| compound | symmetry | system | method | remark | result |
|---|---|---|---|---|---|
| NaAg4Br5 | C2/m | (100) surface, 17.9 Å film | PBE | - | surface electron affinity 5.31 eV |
| triclinic Hg2NiPdS4 | No. 2 | - | r2SCAN+rVV10 | - | magnetic moment 0.00 μB/atom |
| trigonal Be2CaLaSi2 | No. 164 | - | linear response in PBEsol | - | electron-phonon coupling λ 0.37 |
| rhombohedral KLaO2 | No. 166 | - | r2SCAN | - | electronic permittivity 3.47; lowest optical vibration 90 cm⁻¹; top vibration frequency 490 cm⁻¹ |
| monoclinic ordered Sc0.5Al0.5N | No. 5 | - | PBEsol | doubtful: it includes the strain energy of another functional's geometry | formation energy -1.63 eV/atom |
| antifluorite Cl6K2Pt | - | - | PBE | - | calculated band gap 1.73 eV |
| triclinic Cl4I6O7S2 | No. 1 | - | HSE06 | - | calculated band gap 2.41 eV |
| monoclinic NSeTa | No. 14 | - | LDA | without LO-TO splitting | highest zone-center phonon 736 cm-1 |